DFT results

At the r2SCAN meta-GGA level, orthorhombic Re2KCs3N6 [#36] shows a mean atomic volume of 23 A^3/atom.